Computed values

We ran r2SCAN meta-GGA on V2AmRb3O8 (P-3m1, trigonal) and found that its energy above hull is 0.0 meV/atom, its cohesive energy is 5.28 eV/atom, its density is 4.78 g/cm³ and its formation energy with spin-orbit coupling is -2.677 eV/atom.
When LuP3O9 (Cc) is calculated with r2SCAN meta-GGA, the energy above hull is 11 meV/atom, the cohesive energy is 5.79 eV/atom and the density is 3.69 g/cm³.
We ran r2SCAN meta-GGA on HfPtSr2O6 (C2/m, monoclinic) and found that its energy above hull is 0.0 meV/atom, its cohesive energy is 5.97 eV/atom, its density is 8.27 g/cm³ and its formation energy with spin-orbit coupling is -2.714 eV/atom.
When FeTi5P6O24 (P1, triclinic) is calculated with r2SCAN+U, the energy above hull is 54 meV/atom and the density is 3.25 g/cm³.